Calculated properties

| Formula | Symmetry | Functional | Result |
|---|---|---|---|
| Fe9O10 | P-1 | r2SCAN+U | lowest zone-center optical phonon frequency 119 1/cm |
| InGe2P | Cm | r2SCAN+rVV10 | lowest zone-center optical phonon frequency 57 1/cm; highest optical phonon frequency for q → 0 including the nonanalytic term 378 1/cm; Pekar factor 1/ε∞ − 1/ε_0 0.0088 |
| Cu4Mg2O21V6 | P1 | r2SCAN+U | lowest zone-center optical phonon frequency 33 1/cm |